DFT results

In7VSe20 in P1 | r2SCAN+rVV10 | conventional cell volume: 784.3 Å³ | number of formula units Z: 1
La2Ni3IrSi4 in P4mm | r²SCAN | unit cell volume: 165.9 Å³ | number of formula units Z: 1
Sr2Y2Cu5Si in R3m | r²SCAN | unit cell volume (hexagonal axes): 694.8 Å³ | number of formula units Z: 3
LaAg2Zn in C2/c | PET-OMat-S (machine-learned potential) | unit cell volume (Z = 4): 357.8 Å³
hexagonal MgB2 | GGA-PBEsol | unit cell volume: 28.43 Å³ | number of formula units Z: 1
CoAl3 in P4/mmm | BEEF-vdW | unit cell volume (4 atoms): 56.45 Å³
AgCuIn2Se4 in C2 | GGA-PBE | cell volume V: 434.6 Å³ | number of atoms in the cell: 16 | volume per atom: 27.16 Å³
Ta3NbO10 in Pm | GGA-PBE | unit cell volume: 197.8 Å³ | number of formula units Z: 1
PdSe2 in P21/c | optPBE-vdW | unit cell volume (6 atoms): 140.5 Å³
Ti4RuFe3 in P4/mmm | GGA-PBEsol | unit cell volume: 102.9 Å³ | number of formula units Z: 1
Cd6HgS3Te4 in R3m | GGA-PBEsol | cell volume V (hexagonal axes, 42 atoms): 1261 Å³ | volume per atom: 30.02 Å³
VOs2 in I41/amd | r²SCAN | unit cell volume: 332.6 Å³ | number of atoms in the cell: 24
InGa3Al2P6 in Pmm2 | DFT-LDA | unit cell volume (Z = 1): 247.4 Å³
InGaP2 in Pmn21 | GFN1-xTB (tight binding) | cell volume V (8 atoms): 192.2 Å³ | volume per atom: 24.02 Å³
Cu2NiSnS4 in Fmm2 | GGA-PBEsol | unit-cell volume (Z = 4): 587.5 Å³
Au6Zn8Ga in R-3 | r2SCAN+SOC | unit-cell volume (hexagonal axes, 45 atoms): 770.7 Å³ | volume per atom: 17.13 Å³